BO6Y3 [Cmc21] by r2SCAN => electron effective mass 2.60 m_0
HI2Rb [I4/mcm] by PBEsol+D3(BJ) => electron effective mass 0.72 m_0
Bi2O7Si2 [C2/m] by HSE06 => electron effective mass 0.73 m_0
Sr2TlInBr6 [R3] by vdW-DF-cx => electron effective mass 1.30 m_0
pre-perovskite O3PbTi by r2SCAN => electron effective mass 1.20 m_0
BaLaNO [R3m] by r2SCAN => electron effective mass 0.66 m_0
Cl6Rb2Si [Fm-3m] by r2SCAN+rVV10 => electron effective mass 0.57 m_0
MgGaCrS4 [Imma] by r2SCAN => electron effective mass 0.44 m_0
Bi3FSr5 [I4/mcm] by r2SCAN+rVV10 => electron effective mass 0.14 m_0
CuHfKS3 [Cmcm] by r2SCAN => electron effective mass 0.74 m_0
TlScSe4 [P4/nbm] by r2SCAN+rVV10 => electron effective mass 0.44 m_0
C15H15N3O5S [P-1] by r2SCAN+rVV10 => electron effective mass 23.00 m_0
Cs2I6Pd [I4/mmm] by r2SCAN+rVV10 => electron effective mass 0.19 m_0
C14H10N2O5Zn [P2/c] by r2SCAN+rVV10 => electron effective mass 3.10 m_0
Rb2NaZnCl5 [Cmc21] by r2SCAN+rVV10 => electron effective mass 0.56 m_0
CdPb4S3Se2 [I4mm] by r2SCAN+SOC (remark: doubtful) => electron effective mass 0.38 m_0